First-principles data

monoclinic O2Zr (P2_1/c, monoclinic), Mg–Y complex (MgZr–YZr) by HSE06 → total magnetisation (charge state 0) 1 μB, total magnetisation (charge state -1) 0 μB, total magnetisation (charge state -3) 0 μB
baddeleyite-type HfO2, Mg–Ta complex (MgHf–TaHf) by HSE06 → total magnetisation (charge state -1) 0 μB, total magnetisation (charge state -2) 1 μB, total magnetisation (charge state -3) 2 μB
alpha-Al2O3 (R-3c), C on O's site next to Mg on Al's site by HSE06 → total magnetisation (charge state 0) 1 μB